{"compound": "FeGaMn", "space_group": "I4mm", "method": "r2SCAN", "N(EF) [per eV per atom]": 0.91}
{"compound": "Mo6O24Rb8Th", "space_group": "C2/c", "method": "r2SCAN", "principal EFG component Vzz at the Th site [×10²¹ V/m²]": 34.8, "EFG asymmetry parameter η at the Th site": 0.71, "magnitude of CQ(Th) [MHz]": 2615, "highest nuclear quadrupole resonance frequency of thorium [MHz]": 725}
{"compound": "CaCu2O8V2", "space_group": "P21/c", "method": "r2SCAN", "density of states effective mass for electrons [mₑ]": 9.4, "effective conduction band density of states (300 K) [per cm³]": 7.2e+20, "energy offset of the next same-spin conduction band [eV]": 0.00, "valence-band hole effective mass [mₑ]": 21, "hole DOS mass mdh [mₑ]": 12, "valence-band effective DOS at 300 K [per cm³]": 1e+21}
{"compound": "Ge2NbNi9", "space_group": "P4/mmm", "method": "r2SCAN", "mean Bader atomic volume of niobium [Å^3]": 11.9, "mean Bader atomic volume of nickel [Å^3]": 11.0, "mean Bader atomic volume of germanium [Å^3]": 12.7}
{"compound": "HfB2 on AlGaAs2(110)", "method": "r2SCAN", "specific interfacial energy [J m-2]": 1.76}
{"compound": "Cs2GaI6Ti", "space_group": "Immm", "method": "r2SCAN+U+rVV10", "mean Bader atomic volume of cesium [Å^3]": 42.3, "mean Bader atomic volume of gallium [Å^3]": 20.8, "mean Bader atomic volume of titanium [Å^3]": 11.7, "mean Bader atomic volume of iodine [Å^3]": 49.5}
{"compound": "Ag8Ca", "space_group": "I4/mmm", "method": "r2SCAN", "resistivity–mean free path product along the worst axis [×10⁻¹⁶ Ω m²]": 12.3}
{"compound": "AgAlCd2Te4", "space_group": "I-42m", "system": "(102) surface plane, slab: large", "method": "the study of adsorption in HSE06 (starting from r2SCAN+rVV10's structures)", "CO adsorption energy (HSE06) [eV]": -0.45}
{"compound": "α-aluminium oxide", "space_group": "R-3c", "system": "Ge–vacancy defect pair (Ge(Al)–V(Al))", "method": "HSE06", "remark": "Ge_Al–v_Al(+2) can rearrange into a lower defect; the host may rearrange around Ge_Al–v_Al(+2); Ge_Al–v_Al can rearrange into a lower defect", "net spin magnetic moment ms at defect charge +2 [μB]": 2}
{"compound": "Pb0.733Zn0.267Te", "space_group": "Fm-3m", "system": "random substitutional alloy", "method": "r2SCAN+rVV10", "remark": "The cell didn't keep the structure that is given, since its atoms moved up to 1.1 Å from their sites, so its values are those of a distorted form", "E_f [eV/atom]": -0.4}
{"compound": "half-Heusler NiSbSc", "space_group": "F-43m", "method": "r2SCAN", "modulus of rigidity (G) [GPa]": 74, "Young's modulus [GPa]": 183}
{"compound": "GaLaMg", "space_group": "Pnma", "method": "r2SCAN", "principal EFG component Vzz at the La site [×10²¹ V/m²]": -7.77, "EFG asymmetry parameter η at the La site": 0.01, "magnitude of CQ(La) [MHz]": 38.7, "highest nuclear quadrupole resonance frequency of lanthanum [MHz]": 8.30, "principal EFG component Vzz at the Mg site [×10²¹ V/m²]": 0.09, "EFG asymmetry parameter η at the Mg site": 0.56}
{"compound": "high-temperature lithium tetrahydroborate", "method": "r2SCAN", "principal EFG component Vzz at the Li site [×10²¹ V/m²]": 0.123, "EFG asymmetry parameter η at the Li site": 0.00, "magnitude of CQ(Li) [MHz]": 0.119, "highest nuclear quadrupole resonance frequency of lithium [MHz]": 0.059, "principal EFG component Vzz at the B site [×10²¹ V/m²]": 0.153, "EFG asymmetry parameter η at the B site": 0.00}
{"compound": "Fe2Mn4Sb3", "space_group": "P-4m2", "method": "r2SCAN", "number of 3d electrons per manganese atom in filled states": 5.6, "band center ε_3d − EF of occupied Mn states [eV]": -3.59, "number of 3d electrons per iron atom in filled states": 6.9, "band center ε_3d − EF of occupied Fe states [eV]": -2.63, "number of 5s electrons per antimony atom in filled states": 1.7, "band center ε_5s − EF of occupied Sb states [eV]": -10.41}
{"compound": "ordered Ti0.5Hf0.5Ga3", "space_group": "P4/mmm", "method": "PET-OMat-S (machine-learned potential)", "minimum optical phonon frequency ω_min at the Γ point (imaginary modes negative) [cm^-1]": 73.60}
{"compound": "ClLaO4Se", "space_group": "C2/m", "method": "r2SCAN", "me* along b [mₑ]": 1.1, "electron m* at 13° relative to [10−1] [mₑ]": 1.9, "electron m* at 10° relative to [101] [mₑ]": 12}
{"compound": "Cu2O4Zn", "space_group": "I41/amd", "method": "r2SCAN", "highest longitudinal-optic (LO) polar mode frequency [cm^-1]": 707}
{"compound": "ordered Sc0.5Ga0.25Al0.25N", "space_group": "P4/mmm", "method": "PBEsol", "minimum optical phonon frequency ω_min at the Γ point (imaginary modes negative) [cm^-1]": 118.8}
{"compound": "Nb8Co2RhSb4", "space_group": "I-42m", "method": "r2SCAN", "resistivity–mean free path product along the worst axis [×10⁻¹⁶ Ω m²]": 32.6}
{"compound": "TaVO4", "space_group": "C2/m", "system": "at 300 K", "method": "r2SCAN+U", "κL along a [W/m-K]": 13, "b-axis lattice thermal conductivity [W/m-K]": 20, "lattice thermal conductivity along the c axis [W/m-K]": 10}
{"compound": "Na2Ag2US4", "space_group": "C2/m", "method": "r2SCAN", "principal EFG component Vzz at the Na site [×10²¹ V/m²]": 0.95, "EFG asymmetry parameter η at the Na site": 0.15, "magnitude of CQ(Na) [MHz]": 2.39, "highest nuclear quadrupole resonance frequency of sodium [MHz]": 1.20, "principal EFG component Vzz at the Ag site [×10²¹ V/m²]": -3.61, "EFG asymmetry parameter η at the Ag site": 0.47}
{"compound": "Cs(110) (Im-3m) on a LaCuOSe(100) (P4/nmm) substrate", "method": "r2SCAN+rVV10", "remark": "this method failed a lab check: work of separation", "interfacial work of separation [J m-2]": 0.46}
{"compound": "AgPt2Rh", "space_group": "R-3m", "method": "r2SCAN", "interband ε2 at 3 eV": 12, "interband ε2 at 5 eV": 4.7}
{"compound": "BiErI6", "space_group": "C2", "method": "r2SCAN+rVV10 shifted to the HSE06 gap", "long-wavelength refractive index": 2.32, "high-frequency dielectric constant": 5.40, "index of refraction n for 589 nm light": 2.49, "long-wavelength birefringence": 0.054, "birefringence at 589 nm": 0.074, "Abbe value": 10}
{"compound": "Mn3CoAs2", "space_group": "P-4m2", "method": "r2SCAN", "dNN(Co–As) [Å]": 2.51, "dNN(Mn–As) [Å]": 2.51}
{"compound": "CdCl2EuH2O2", "space_group": "P3m1", "method": "r2SCAN", "Drude plasma energy ħΩ_p [eV]": 0.90, "vF,rms [×10⁵ m/s]": 1.20, "ρλ [×10⁻¹⁶ Ω m²]": 143, "ωp,min [eV]": 0.25, "largest principal plasma frequency [eV]": 1.09, "ρ × λ (best axis) [×10⁻¹⁶ Ω m²]": 97.4}
{"compound": "rock-salt YN", "space_group": "Fm-3m", "method": "r2SCAN", "calculated density [g cm⁻³]": 5.83, "energy relative to competing phases [meV atom⁻¹]": -334, "E_coh [eV/atom]": 6.41, "experiment": "density 5.89 g/cm³ (X-ray density), cohesive energy 6.203 eV per atom (heats of formation)"}
{"compound": "ordered SrMnSn0.75Ge0.25", "space_group": "I4mm", "method": "r2SCAN", "remark": "not the ground state", "E_f [eV/atom]": -0.5}
{"compound": "C18H12FNO3", "space_group": "P-1", "method": "r2SCAN+rVV10", "energy above hull (E_hull) [meV atom⁻¹]": 281, "E_coh [eV/atom]": 5.35, "calculated density [g cm⁻³]": 1.62}
{"compound": "Ru3O8", "space_group": "Cmmm", "method": "r2SCAN", "atomic volume [A^3/atom]": 11}
{"compound": "tetragonal cesium pertechnetate", "method": "HSE12s", "theoretical Eg [eV]": 5.4}
{"compound": "Ag2BaMgO8V2", "space_group": "P-3", "system": "H at an interstitial site (H(i))", "method": "r2SCAN with HSE06 band edges", "charge-state transition level (+/0) referenced to the VBM [eV]": 2.95, "donor ionization energy (+/0) [eV]": 1.48, "acceptor ionization energy (0/-) [eV]": 3.84, "charge-state transition level (0/-) under the CBM [eV]": 0.59}